{"formula": "In2SnS", "sg": "R-3m", "xc": "DFT-PBEsol", "frequency of the lowest Γ-point optical mode (negative values denote imaginary frequencies) [1/cm]": 70.71}
{"formula": "Pb₃Sn₂Se₄Te", "sg": "R3m", "case": "+6.75% shear strain between [0001] and [1-100]", "xc": "PET-MAD-S 1.6 (machine-learned potential)", "frequency of the lowest Γ-point optical mode (negative values denote imaginary frequencies) [1/cm]": 25.69}
{"formula": "Na₂HgBr₃Cl", "sg": "Cm", "xc": "DFT-PBEsol", "frequency of the lowest Γ-point optical mode (negative values denote imaginary frequencies) [1/cm]": 32.48, "⟨ε_∞⟩": 3.714, "mean long-wavelength refractive index": 1.927}
{"formula": "Fe₆CoPt₂Ni", "sg": "P4mm", "xc": "SevenNet-l3i5 (machine-learned potential)", "frequency of the lowest Γ-point optical mode (negative values denote imaginary frequencies) [1/cm]": 44.53}
{"formula": "MnGa4", "sg": "Pnnm", "xc": "DFT-PBEsol", "remark": "not the ground state", "frequency of the lowest Γ-point optical mode (negative values denote imaginary frequencies) [1/cm]": 12.40}
{"formula": "MgCdZn2S4", "sg": "P3m1", "xc": "PET-OMat-S+D3(BJ) (machine-learned potential)", "frequency of the lowest Γ-point optical mode (negative values denote imaginary frequencies) [1/cm]": 41.98, "orientation-averaged phonon thermal conductivity at 300 K [W m⁻¹ K⁻¹]": 8.009, "lattice thermal conductivity perpendicular to the c axis at 300 K [W m⁻¹ K⁻¹]": 9.278, "c-axis κ_lat at 300 K [W m⁻¹ K⁻¹]": 5.471, "average lattice thermal conductivity of the isotopically pure crystal at 300 K [W m⁻¹ K⁻¹]": 8.317}
{"formula": "SrSbBiO₆", "sg": "P312", "xc": "DFT-PBEsol", "frequency of the lowest Γ-point optical mode (negative values denote imaginary frequencies) [1/cm]": 106.5, "⟨ε_∞⟩": 4.007, "mean long-wavelength refractive index": 2.002, "refractive index difference n_e − n_o": -0.286}
{"formula": "Ta2NbWMo2", "sg": "Cmmm", "xc": "MACE-MPA-0 (machine-learned potential)", "frequency of the lowest Γ-point optical mode (negative values denote imaginary frequencies) [1/cm]": 114.4}
{"formula": "SrMg2Ti2O7", "sg": "Imm2", "case": "-3% uniaxial strain along [100], other dimensions held", "xc": "DFT-r2SCAN", "frequency of the lowest Γ-point optical mode (negative values denote imaginary frequencies) [1/cm]": 112.3, "⟨ε_∞⟩": 4.596, "mean long-wavelength refractive index": 2.144}
{"formula": "PbSn2S3", "sg": "Immm", "xc": "DFT-PBEsol", "frequency of the lowest Γ-point optical mode (negative values denote imaginary frequencies) [1/cm]": -32.83}
{"formula": "MgIn₂SnAs₄", "sg": "I-42m", "case": "+1% biaxial strain in the (001) plane", "xc": "DFT-HSE06", "frequency of the lowest Γ-point optical mode (negative values denote imaginary frequencies) [1/cm]": 63.44}
{"formula": "Zn2SSe", "sg": "P-4m2", "case": "at 3 GPa", "xc": "DFT-HSE06", "frequency of the lowest Γ-point optical mode (negative values denote imaginary frequencies) [1/cm]": 61.64}